Calculated properties

When WPt2 [I4/mmm] is calculated with GAM, the lowest optical phonon at the zone centre (negative if imaginary) is 124.2 cm⁻¹.
We ran r²SCAN+rVV10 on Cs4AgAuAs2 [#12] and found that its electron mass (at 6° from [101]) is 0.34 m_e, its electron mass (at 19° from [10−1]) is 0.36 m_e and its electron mass (along b) is 0.53 m_e.